Simulation summary

Formula; Space group; Functional; Remark; Result
cesium lanthanum zinc telluride (CsLaZnTe3); Cmcm, #63; PBEsol; -; unit cell volume (Z = 4) 902.1 Å³
wurtzite GaN; P63mc; PBEsol; -; unit cell volume (Z = 2) 47.37 Å³
Al1 B2 Ga2 Sb5; R3m, #160; r2SCAN0+SOC; -; "unit cell volume (hexagonal axes) 721.4 Å³; number of formula units Z 3"
B2 N1 P1; Amm2, #38; LDA; -; "unit cell volume (24 atoms) 288.6 Å³; volume per atom 12.03 Å³"
S1 Se1 Zn2; P3m1, #156; LDA; -; "unit cell volume 161.2 Å³; number of formula units Z 2"
intermetallic WMo; Cmmm, #65; PBEsol; -; "unit cell volume 62.16 Å³; number of formula units Z 2"
rutile FeF2; P42/mnm; PBE; -; unit cell volume (Z = 2) 75.00 Å³
RhPd5; P4/mmm; r2SCAN+D3(BJ)-ATM; -; "unit cell volume 87.67 Å³; number of formula units Z 1; volume per atom 14.61 Å³"
ordered SnSe0.8S0.2; C2/m, #12; r2SCAN+rVV10; -; "unit cell volume 525.2 Å³; number of atoms in the cell 20; volume per atom 26.26 Å³"
scandium niobate; Cmmm, #65; r2SCAN; -; "unit cell volume 143.0 Å³; number of formula units Z 2"
erbium nickel silicide (ErNi2Si2); I4/mmm, #139; r2SCAN; -; unit cell volume (Z = 2) 144.9 Å³
Zn2SiS4; C2; r2SCAN; -; "unit cell volume 866.9 Å³; number of formula units Z 6"
intermetallic Nb2Ni3Ag; R-3m, #166; PBE; -; "unit cell volume (hexagonal axes) 256.9 Å³; number of atoms in the cell 18; volume per atom 14.27 Å³"
lead cadmium telluride (PbCd2Te3); P3m1, #156; HSE06; -; unit cell volume (12 atoms) 468.7 Å³
Lu2W2O9; Cmc21; r2SCAN; -; "unit cell volume 657.8 Å³; number of formula units Z 4; volume per atom 12.65 Å³"
FeCo2B; Pnma; r2SCAN; -; unit cell volume (Z = 4) 152.0 Å³
Al6 In4 Ir1 O18 Tl1; P312, #149; r2SCANh; -; unit cell volume (30 atoms) 322.5 Å³
tantalum arsenide; Fm-3m, #225; AM05+SOC; -; "unit cell volume 140.8 Å³; number of atoms in the cell 8"
Ge3 Si2 Sn1; P3m1, #156; GFN1-xTB (tight binding); -; unit cell volume (Z = 1) 147.6 Å³
Sc2InAlN4; P4/mmm; PBEsol; -; "unit cell volume 87.65 Å³; number of atoms in the cell 8; volume per atom 10.96 Å³"
strontium iron oxide (SrFe2O6); P-31m, #162; r2SCAN; not the ground state; unit cell volume (9 atoms) 111.7 Å³
barium calcium antimonide (BaCa2Sb2); P-3m1, #164; PBEsol; -; unit cell volume (5 atoms) 188.1 Å³
copper tin oxide (Cu6SnO8); Fm-3m, #225; r2SCAN+U+rVV10; -; unit cell volume (60 atoms) 763.8 Å³
Al2CTe; I-42d; r2SCAN; -; unit cell volume (Z = 4) 298.2 Å³
Ga2B2N2SbAs; Cm; PBEsol; -; unit cell volume (16 atoms) 220.4 Å³
lanthanum scandium tantalum oxide (LaScTa2O8); C222, #21; AM05; -; "unit cell volume 355.9 Å³; number of formula units Z 2"
iron iridium silicide (FeIr4Si2); R-3m, #166; PET-OMat-S (machine-learned potential); -; unit cell volume (hexagonal axes, Z = 3) 296.4 Å³
Zr3Pt3Sb4; I-43d; r2SCAN; -; "unit cell volume 842.8 Å³; number of atoms in the cell 40; volume per atom 21.07 Å³"
Fe2CoCu; P2/m; EAM (force field); -; "unit cell volume (4 atoms) 46.33 Å³; volume per atom 11.58 Å³"
lanthanum cobalt silver nitride (La6CoAg2N); P2_1/c, #14; r2SCAN; -; "unit cell volume (20 atoms) 556.4 Å³; volume per atom 27.82 Å³"
lanthanum vanadium sulfide (LaVS4); I4_1/a, #88; AM05; -; "unit cell volume 555.6 Å³; number of atoms in the cell 24"
Ge1 Rh2 S5; C2, #5; r2SCAN+rVV10; -; "unit cell volume 1238 Å³; number of atoms in the cell 64"